Calculated properties

| formula | symmetry | method | result |
|---|---|---|---|
| TiGeSi | Cmcm | r²SCAN | conventional cell volume 182.0 Å³; number of atoms in the cell 12 |
| SiGe | P-6m2 | MACE-MPA-0 (machine-learned potential) | cell volume 87.34 Å³; number of formula units Z 2; volume per atom 21.84 Å³ |
| BaSrRu2O6 | Imm2 | MACE-MPA-0 (machine-learned potential) | unit cell volume 260.2 Å³; number of atoms in the cell 20 |
| KO2I | C2/c | r²SCAN | cell volume V 343.1 Å³; number of formula units Z 4 |
| ErRu2GaC | Cmcm | PET-OMat-S (machine-learned potential) | volume of the conventional unit cell (Z = 4) 314.0 Å³; volume per atom 15.70 Å³ |
| Sc2PdAl6 | P-3m1 | GGA-PBEsol | conventional cell volume 156.5 Å³; number of formula units Z 1 |
| AgAuSc2O4 | P-6m2 | GGA-PBEsol | unit cell volume (8 atoms) 108.3 Å³ |
| LiMg8Mn2ScV3O15 | Cm | r2SCAN+U | volume of the unit cell 585.0 Å³; number of formula units Z 2; volume per atom 9.750 Å³ |
| tetragonal LiBO2 | - | HSE | conventional cell volume (16 atoms) 113.6 Å³ |
| ordered Ba0.5Ca0.5F3 | P2/m | r2SCAN+rVV10 | unit cell volume (8 atoms) 111.0 Å³; volume per atom 13.88 Å³ |
| zinc-blende InBi | - | r²SCAN | cell volume 308.2 Å³; number of formula units Z 4; volume per atom 38.52 Å³ |
| NiPd | R-3m | PW91 | unit-cell volume (hexagonal axes) 79.68 Å³; number of atoms in the cell 6 |
| SbInSe3 | R3c | r²SCAN | volume of the conventional unit cell (hexagonal axes) 865.7 Å³; number of formula units Z 6 |
| CsNF6 | R-3m | r²SCAN | unit cell volume (hexagonal axes) 384.7 Å³; number of formula units Z 3; volume per atom 16.03 Å³ |
| ScTi3Zn4 | P4/mmm | r²SCAN | cell volume (8 atoms) 129.5 Å³; volume per atom 16.19 Å³ |
| HfSnO4 | Cmmm | GGA-PBEsol | volume of the conventional unit cell (12 atoms) 147.7 Å³ |